| Formula | Symmetry | Case | Method | Remark | Result |
|---|---|---|---|---|---|
| MnFe3Al4 | P4/mmm, tetragonal | - | DFT (r2SCAN) | - | bulk elastic modulus 130 GPa |
| YHfRh | C2/m, monoclinic | - | DFT (r2SCAN) | - | EFG Vzz (Rh) -12.4 ×10²¹ V/m²; quadrupole asymmetry parameter for rhodium 0.40 |
| SrBiCuSe3 | P2_1/m, monoclinic | holes | r²SCAN + spin-orbit coupling | The undoped crystal's own electrons and holes change the coefficient by 10 μV/K or more up to 10¹⁸ per cm³ at 300 K, up to 10¹⁹ at 600 K and up to 10²⁰ at 900 K, and the second set's often at heavier doping and lower temperature too. Those values, of which some even have their sign reversed, hang on the gap, and on giving electrons and holes the same relaxation time. r2SCAN usually makes a gap too narrow. HSE06 gives these bands a gap of 0.93 eV | Seebeck coefficient S at T = 900 K and doping concentration 1e+18 cm⁻³ -94 uV/K; Seebeck coefficient S at T = 900 K and doping concentration 1e+19 cm⁻³ -60 uV/K; Seebeck coefficient S at T = 900 K and doping concentration 1e+20 cm⁻³ 177 uV/K; Seebeck coefficient S at T = 900 K and doping concentration 1e+21 cm⁻³ 76 uV/K |
| BiNiTe | P3m1 | - | r²SCAN+rVV10 | - | elastic stiffness constant C11 107 GPa; elastic stiffness constant C12 39.3 GPa; elastic stiffness constant C13 33.3 GPa; elastic stiffness constant C33 59.6 GPa; elastic stiffness constant C44 12.8 GPa; elastic stiffness constant C14 -6.7 GPa |
| Al4NPSbAs | I-4, tetragonal | - | PET-OMat-S (machine-learned potential) | - | minimum optical phonon frequency ω_min at the Γ point (imaginary modes negative) 104.0 cm⁻¹ |
| ScCu2Ge2 | P4/nmm | - | DFT (r2SCAN) | - | unscreened Drude plasma energy 4.26 eV; lowest bare plasma energy over all polarisations 2.33 eV; position of the lowest plasmon resonance 16.19 eV; −ε′/ε″ (633 nm) 0.18; solar absorptance at zero transmittance 40 %; fraction of daylight transmitted by a 10-nm-thick film 19 % |
| SrCo3O4 | P4/mmm | - | SevenNet-l3i5 (machine-learned potential) | - | V/N 14 Å³/atom |
| ScMg2Zr | P4/mmm, tetragonal | - | DFT (r2SCAN) | - | scandium site moment -0.08 μB; zirconium site moment 0.23 μB |
| AgGaSeS | P-4m2, tetragonal | 2/2 SL | DFT (r2SCAN) | - | conduction-band effective mass 0.12 m_0 |
| Ga3Al5As4Bi4 | R3m, rhombohedral | - | DFT (PBEsol) | - | bulk elastic modulus 53 GPa |
| Mg2CeSi2 | P4/mmm, tetragonal | - | DFT (r2SCAN) | - | density of states within about 0.4 eV of the Fermi energy 0.816 states/eV per atom; spin polarization near EF 53.74 %; largest local magnetic moment (spin contribution) 0.820 μB |
| AgCuF6 | R-3, rhombohedral | - | DFT (r2SCAN) | - | effective density of states in the valence band at room temperature 1.8e+20 cm^-3; E(VB) − E(VB−1) in the spin channel of the valence-band maximum 0.07 eV; energy distance to the opposite-spin VBM 0.48 eV |
| Li2MoTe3 | C2/m, monoclinic | - | DFT (r2SCAN) | - | density 5.66 g/cm3; formation energy ΔEcp relative to the most competing phases 196 meV atom⁻¹; cohesive energy per atom 3.15 eV per atom; electronic density of states at the Fermi level N(EF) 0.39 per eV per atom |
| K2ZrGe2O7 | C2/c, monoclinic | electrons | HSE06 + spin-orbit coupling | - | Seebeck coefficient S at T = 900 K and doping concentration 1e+18 cm⁻³ -550 uV/K; Seebeck coefficient S at T = 900 K and doping concentration 1e+19 cm⁻³ -354 uV/K; Seebeck coefficient S at T = 900 K and doping concentration 1e+20 cm⁻³ -173 uV/K; Seebeck coefficient S at T = 900 K and doping concentration 1e+21 cm⁻³ -71 uV/K |
| MoRh2Ga | I4/mmm, tetragonal | - | PBEsol+DMFT | - | largest long-lived d-shell local moment in the paramagnetic state 0.459 μB; maximum instantaneous local moment of a d shell 1.823 μB; mass enhancement m*/m 1.304 |
| Na4UO2(CO3)3 | Cc | - | DFT (r2SCAN) | - | maximum clamped-film piezoelectric constant e31,f 0.30 C m⁻²; maximum harvesting FOM (e31,f)²/(ε_0ε_r) 1.5 GPa |